{"compound": "Cd3Zn3Co2Mg4", "space_group": "R-3m", "system": "1/1 SL", "method": "optPBE-vdW", "total magnetic moment per atom [Bohr magnetons per atom]": 0.08}
{"compound": "strontium hafnium oxide (SrHfO3)", "space_group": "R-3c", "system": "n-type carriers", "method": "HSE06 + SOC", "maximum PF/τ at room temperature with a Seebeck coefficient of at least 100 μV/K in magnitude [×10¹⁰ W/(m K² s)]": 6.8, "maximum PF/τ at 600 K with a Seebeck coefficient of at least 100 μV/K in magnitude [×10¹⁰ W/(m K² s)]": 30}